- CsSmS2 (R-3m), at 300 K: r²SCAN+rVV10 ω at 50% κ_ph accumulation (100 nm grains) 58 cm⁻¹, ω at 90% κ_ph accumulation (100 nm grains) 118 cm⁻¹
- ordered Rb₀.₃₇₅K₀.₆₂₅H (R3̄m, rhombohedral), calculated at 300 K: r2SCAN ω at 50% κ_ph accumulation (100 nm grains) 48 cm⁻¹, ω at 90% κ_ph accumulation (100 nm grains) 110 cm⁻¹
- Er2OS2 (P21/c), at 600 K: r2SCAN ω at 50% κ_ph accumulation (100 nm grains) 53 cm⁻¹, ω at 90% κ_ph accumulation (100 nm grains) 164 cm⁻¹
- In1 S6 Y3 (Pnnm, orthorhombic), calculated at 300 K: r2SCAN ω at 50% κ_ph accumulation (100 nm grains) 73 cm⁻¹, ω at 90% κ_ph accumulation (100 nm grains) 166 cm⁻¹
- pyrochlore Nd₂Pt₂O₇, calculated at 300 K: r2SCAN ω at 50% κ_ph accumulation (100 nm grains) 86 cm⁻¹, ω at 90% κ_ph accumulation (100 nm grains) 243 cm⁻¹
- As2 K2 Li1 Ti1 (Ibam, orthorhombic), calculated at 600 K: r²SCAN+rVV10 ω at 50% κ_ph accumulation (100 nm grains) 59 cm⁻¹, ω at 90% κ_ph accumulation (100 nm grains) 134 cm⁻¹
- olivine-type CaYbInS₄, calculated at 300 K: r²SCAN+rVV10 ω at 50% κ_ph accumulation (100 nm grains) 41 cm⁻¹, ω at 90% κ_ph accumulation (100 nm grains) 135 cm⁻¹
- Ca6 O8 Sn1 (Fm3̄m, cubic), calculated at 600 K: r2SCAN ω at 50% κ_ph accumulation (100 nm grains) 95 cm⁻¹, ω at 90% κ_ph accumulation (100 nm grains) 268 cm⁻¹
- YSc(AsO4)2 (I-4m2), at 600 K: r2SCAN ω at 50% κ_ph accumulation (100 nm grains) 89 cm⁻¹, ω at 90% κ_ph accumulation (100 nm grains) 262 cm⁻¹
- BaSbO2Cl (Cmcm), at 300 K: r2SCAN ω at 50% κ_ph accumulation (100 nm grains) 65 cm⁻¹, ω at 90% κ_ph accumulation (100 nm grains) 366 cm⁻¹
- I6 O18 Rb2 Zr1 (R3̄, rhombohedral), calculated at 300 K: r2SCAN ω at 50% κ_ph accumulation (100 nm grains) 39 cm⁻¹, ω at 90% κ_ph accumulation (100 nm grains) 246 cm⁻¹
- S1 Se1 Zr1 (P3m1, trigonal), calculated at 300 K: r²SCAN+rVV10 ω at 50% κ_ph accumulation (100 nm grains) 68 cm⁻¹, ω at 90% κ_ph accumulation (100 nm grains) 136 cm⁻¹
- Cu1 O24 P6 Sb3 (R3, rhombohedral), calculated at 300 K: r2SCAN ω at 50% κ_ph accumulation (100 nm grains) 65 cm⁻¹, ω at 90% κ_ph accumulation (100 nm grains) 237 cm⁻¹
- GaSiAsS (P3m1), at 300 K: r²SCAN+rVV10 ω at 50% κ_ph accumulation (100 nm grains) 90 cm⁻¹, ω at 90% κ_ph accumulation (100 nm grains) 140 cm⁻¹
- F3 O1 Sb1 (P2₁2₁2₁, orthorhombic), calculated at 300 K: r2SCAN ω at 50% κ_ph accumulation (100 nm grains) 47 cm⁻¹, ω at 90% κ_ph accumulation (100 nm grains) 242 cm⁻¹
- In1 Si23 (Pm3̄n, cubic), calculated at 300 K: r2SCAN ω at 50% κ_ph accumulation (100 nm grains) 129 cm⁻¹, ω at 90% κ_ph accumulation (100 nm grains) 255 cm⁻¹
- CuIn5Se8 (F-43m), at 300 K: r²SCAN+rVV10 ω at 50% κ_ph accumulation (100 nm grains) 35 cm⁻¹, ω at 90% κ_ph accumulation (100 nm grains) 94 cm⁻¹
- Cr1 O7 P2 Zn1 (P1̄, triclinic), calculated at 600 K: r²SCAN+U ω at 50% κ_ph accumulation (100 nm grains) 87 cm⁻¹, ω at 90% κ_ph accumulation (100 nm grains) 511 cm⁻¹
- H2 O6 P2 Rb1 V1 (Cmc2₁, orthorhombic), calculated at 300 K: r²SCAN+U ω at 50% κ_ph accumulation (100 nm grains) 68 cm⁻¹, ω at 90% κ_ph accumulation (100 nm grains) 199 cm⁻¹
- ordered Mg₀.₅Cd₀.₅GeAs₂ (I4̄, tetragonal), calculated at 300 K: r²SCAN+rVV10 ω at 50% κ_ph accumulation (100 nm grains) 54 cm⁻¹, ω at 90% κ_ph accumulation (100 nm grains) 135 cm⁻¹
- ThGeO4 (I41/amd), at 300 K: r2SCAN ω at 50% κ_ph accumulation (100 nm grains) 75 cm⁻¹, ω at 90% κ_ph accumulation (100 nm grains) 252 cm⁻¹
- Cu2 Mn1 S1 Sn1 Te3 (Cm, monoclinic), calculated at 300 K: r²SCAN+rVV10 ω at 50% κ_ph accumulation (100 nm grains) 40 cm⁻¹, ω at 90% κ_ph accumulation (100 nm grains) 76 cm⁻¹
- Br2 Cu3 O6 Te2 (C2/m, monoclinic), calculated at 300 K: r²SCAN+rVV10 ω at 50% κ_ph accumulation (100 nm grains) 43 cm⁻¹, ω at 90% κ_ph accumulation (100 nm grains) 176 cm⁻¹
- AgSb5O13 (Cmcm), at 300 K: r2SCAN ω at 50% κ_ph accumulation (100 nm grains) 110 cm⁻¹, ω at 90% κ_ph accumulation (100 nm grains) 289 cm⁻¹
- B1 Be2 F2 K1 O3 (R32, rhombohedral), calculated at 300 K: r2SCAN ω at 50% κ_ph accumulation (100 nm grains) 335 cm⁻¹, ω at 90% κ_ph accumulation (100 nm grains) 592 cm⁻¹
- C6 Ca3 Fe2 Mg1 O18 (P1̄, triclinic), calculated at 300 K: r²SCAN+U ω at 50% κ_ph accumulation (100 nm grains) 89 cm⁻¹, ω at 90% κ_ph accumulation (100 nm grains) 199 cm⁻¹
- Hg1 Rb2 Sn1 Te4 (I4̄2m, tetragonal), calculated at 300 K: r²SCAN+rVV10 ω at 50% κ_ph accumulation (100 nm grains) 29 cm⁻¹, ω at 90% κ_ph accumulation (100 nm grains) 70 cm⁻¹
- Co1 N3 Sr3 (P6₃/m, hexagonal), calculated at 300 K: r2SCAN ω at 50% κ_ph accumulation (100 nm grains) 69 cm⁻¹, ω at 90% κ_ph accumulation (100 nm grains) 143 cm⁻¹
- B6 O1 (R3̄m, rhombohedral), calculated at 600 K: r2SCAN ω at 50% κ_ph accumulation (100 nm grains) 276 cm⁻¹, ω at 90% κ_ph accumulation (100 nm grains) 611 cm⁻¹
- Cr2 Ni1 S4 (C2/m, monoclinic), calculated at 600 K: r2SCAN ω at 50% κ_ph accumulation (100 nm grains) 84 cm⁻¹, ω at 90% κ_ph accumulation (100 nm grains) 189 cm⁻¹
- Cl6 Cs2 Re1 (Fm3̄m, cubic), calculated at 300 K: r²SCAN+rVV10 ω at 50% κ_ph accumulation (100 nm grains) 32 cm⁻¹, ω at 90% κ_ph accumulation (100 nm grains) 59 cm⁻¹
- B-type Lu₂O₃, calculated at 600 K: r2SCAN ω at 50% κ_ph accumulation (100 nm grains) 74 cm⁻¹, ω at 90% κ_ph accumulation (100 nm grains) 237 cm⁻¹